Simulation summary

Calculations on InGaP2 (P3m1) (ε_[0001] = +2.4%, uniaxial) with LAK yield a cell volume per atom of 24.2 A^3/atom.